DFT results

crystal; space group; functional; unit cell volume (16 atoms) [Å³]
PtCu2Ag; Ama2, no. 40; DFT-r2SCAN; 224.0
Co4Pt3Ni; Immm; DFT-r2SCAN; 203.0